Within r2SCAN+rVV10 with HSE06 band edges, Te vacancy in BaSc2Te4 (Pnma) (site 4c at 0.38 0.25 0.53, in the growth that favours it most) (remark: further charges may be stable) is found to have an E_f(q = +2, EF = E_VBM) of 0.03 eV, an E_f(q = +1, EF = E_VBM) of 0.98 eV and an E_f(q = 0, EF = E_VBM) of 2.00 eV. the terbium scandium germanide TbScGe (I4/mmm) was studied in GGA-PBEsol (remark: 4f levels left out), where its calculated electronic band gap equals 0.00 eV. Within r²SCAN, intermetallic Pd3Pb (Pm-3m) is found to have a reflectance (λ = 450 nm) of 65 %, a reflectance (λ = 550 nm) of 69 %, a reflectance (λ = 633 nm) of 71 % and a reflectance (λ = 650 nm) of 72 %. Within GGA-PBEsol, Zn4Se3SF4 (P1) is found to have a bulk modulus K of 15 GPa. A (0001) slab of ErHCl (R-3m) (top layer Cl, then Er) was studied in r2SCAN+rVV10, where its E_surf equals 0.12 J/m^2. Within r2SCAN+U, the calcium nickel oxide Ca2Ni3O8 (C2/m) is found to have a strongest IR peak position of 558 cm⁻¹, an absolute infrared intensity of the most intense band of 1820 km/mol, a total intensity of the IR-active modes of 7620 km/mol and a highest polar LO phonon frequency of 725 cm⁻¹. The V_O defect in corundum-type Ta2Mg4O9 (Wyckoff 6f, x = 0.29, y = 0, z = 0.25) was studied in r2SCAN with HSE06 band edges (remark: further charges may be stable), where its zero-phonon line for hole capture in charge state +1 equals 3.31 eV, its relaxation energy for hole capture in charge state +1 equals 1.25 eV, its average vibrational quantum for hole capture by a center of charge +1 equals 57 meV, its lower limit of the Huang-Rhys parameter for hole capture at q = +1 equals 21.9, its classical activation energy for non-radiative capture of a hole by the defect with charge +1 equals 0.84 eV and its peak emission energy Eem for hole capture at charge +1 (if radiative) equals 2.05 eV. Within GGA-PBEsol, LaRu2Ga2 (I4/mmm) is found to have a frequency of the lowest Γ-point optical mode (negative values denote imaginary frequencies) of 48.72 cm⁻¹.